First-principles data

Compound & Symmetry & System & Method & Result & lab value \\
\hline
Ca2Ti2SnSiO10 & C2 & +1.5% biaxial strain in the (010) plane & PET-OMAD-S (machine-learned potential) & lowest optical phonon at the zone centre (negative if imaginary) -171.7 cm⁻¹ & - \\
HgZn4SSe4 & R3m & - & PET-OMat-S (machine-learned potential) & lowest optical phonon at the zone centre (negative if imaginary) 24.93 cm⁻¹; mean lattice thermal conductivity at 300 K 1.744 W/(m K); lattice thermal conductivity across the c axis at 300 K 2.256 W/(m K); lattice thermal conductivity along the c axis at 300 K 0.721 W/(m K); mean lattice thermal conductivity at 300 K with a single isotope of each element 1.791 W/(m K) & - \\
Au2CuIn4 & R-3m & - & GGA-PBEsol & lowest optical phonon at the zone centre (negative if imaginary) 49.14 cm⁻¹ & - \\
PdPt2Sb2 & R-3m & -2% uniaxial strain along [1-100] & PET-OMat-S (machine-learned potential) & lowest optical phonon at the zone centre (negative if imaginary) 60.21 cm⁻¹ & - \\
Ga4NP2As & I-42m & +3.6% shear strain between [110] and [001] & PET-OMAD-S+D3(BJ) (machine-learned potential) & lowest optical phonon at the zone centre (negative if imaginary) 91.98 cm⁻¹ & - \\
sodium azide & I4/mcm & - & r²SCAN+D3(BJ) & lowest optical phonon at the zone centre (negative if imaginary) 135.8 cm⁻¹; mean electronic relative permittivity 2.739; long-wavelength refractive index (mean over directions) 1.655; birefringence (extraordinary less ordinary index) -0.300 & NaN3 (R-3m): electronic permittivity 2.2, refractive index 1.38 (in the basal plane), size of the birefringence 0.36 (at 589 nm) \\
Mo2TiSi3 & Amm2 & - & SevenNet-l3i5 (machine-learned potential) & lowest optical phonon at the zone centre (negative if imaginary) -82.50 cm⁻¹ & - \\
PdNi6 & C2/m & - & EAM (force field) & lowest optical phonon at the zone centre (negative if imaginary) 105.4 cm⁻¹ & - \\